SrMnI4 (C2/m) was studied in r²SCAN+U+rVV10, where its mean Bader charge (Sr) equals 1.52 e, its mean Bader charge (Mn) equals 1.23 e and its mean Bader charge (I) equals -0.69 e.

Within DFT (r2SCAN), Sc6Sn2O (Fm-3m) is found to have a mean Bader charge (Sc) of 1.10 e, a mean Bader charge (Sn) of -2.41 e and a mean Bader charge (O) of -1.59 e.